DFT results

| Compound | Space group | Method | Result |
|---|---|---|---|
| Ru2ZrSn | Fm-3m | r2SCAN meta-GGA | cell volume (16 atoms) 266.6 Å³ |
| As2CaCd | P21/m | r2SCAN+rVV10 | conventional cell volume 182.4 Å³; number of formula units Z 2; volume per atom 22.80 Å³ |
| Ba2O10P2U | C2/m | MACE-MPA-0 (machine-learned potential) | unit cell volume 492.2 Å³; number of atoms in the cell 30 |
| Hf2GeSi3 | C2221 | r2SCAN meta-GGA | volume of the unit cell 393.4 Å³; number of atoms in the cell 24; volume per atom 16.39 Å³ |